Computed values

According to r2SCAN+rVV10, Mg3 S1 Se2 (P6<sub>3</sub>/mmc) has a formation enthalpy of -1.52 eV per atom.
At the r2SCAN+rVV10 shifted to the HSE06 gap level, Bi3O2Se3 (I4/mmm) shows a theoretical absorption onset energy minus bandgap of 0.39 eV, an E<sub>onset</sub> (direct absorption, α = 10/μm) of 1.63 eV, an α<sub>direct</sub> at λ = 589 nm of 39 per μm and a maximum theoretical PV efficiency for a 0.5-micrometer-thick absorber (direct absorption only) of 20.7 %.
According to r2SCAN+rVV10, 155Gd Mössbauer spectroscopy of Ba1 Cl5 Gd1 (C2/c) has a Gd IS (vs. SmPd<sub>3</sub> source) of 0.61 mm/s, an electric quadrupole interaction parameter eQV_zz for gadolinium of 3.96 mm/s, a main component V<sub>zz</sub> of the EFG tensor at Gd of 9.01 ×10²¹ V/m² and an asymmetry parameter of the electric field gradient at Gd of 0.88.
At the r2SCAN level, CsHgF2 (I-4m2) shows a volumetric mass density of 5.70 g cm⁻³ and an atomisation energy per atom of 2.76 eV per atom.